DFT results

We ran r²SCAN on Ag2Au6Ga (space group Immm, orthorhombic) and found that its average QTAIM charge of Ag is 0.25 e, its average QTAIM charge of Au is -0.23 e and its average QTAIM charge of Ga is 0.86 e.

We ran r²SCAN+D3(BJ)-ATM on V_Ga^{×} (14-fold site) in YGa3Al2 (space group P-3m1, trigonal) (supercell size: 36 atoms) and found that its density of states within about 0.4 eV of the Fermi energy is 0.323 states/eV per atom.

When Pb4CdTeSSe3 (space group Pm, monoclinic) is calculated with HSE (remark: doubtful: it includes the strain energy of another functional's geometry), the energy relative to the composition-weighted average of Pb4CdS2Se3 and Pb4CdTe2Se3 in their R3m forms is 8.963 meV atom⁻¹.

We ran MACE-MPA-0 (machine-learned potential) on NaLiIn2O4 (space group I-4, tetragonal) and found that its θ_D from elastic constants is 304.0 K.

When RuPt4Pd3 (space group I4/mmm, tetragonal) is calculated with r²SCAN, the cell parameter a is 3.886 Å and the unit cell dimension c is 15.77 Å.

When Li2Ca11Si4S14 (space group P-3m1, trigonal) is calculated with an independent-particle absorption spectrum (r²SCAN+rVV10, shifted to HSE06's gap), the calculated blueshift of the optical absorption onset from the electronic band gap is 0.03 eV, the refractive-index anisotropy at 589 nm is 0.042 and the n at 589 nm is 2.42.

When the InGaP2(001)–Y3Si5 interface is calculated with r²SCAN with HSE06 band edges (remark: this method failed a lab check: a barrier's change between two contacts on one III–V crystal; this method failed a lab check: a barrier's change between two nitrides or other such compounds on Si or Ge), the n-SBH is 0.172 eV and the p-SBH is 1.56 eV.

When Zn3PdAg (space group C2/c, monoclinic) is calculated with r²SCAN, the formation enthalpy is -0.24 eV per atom.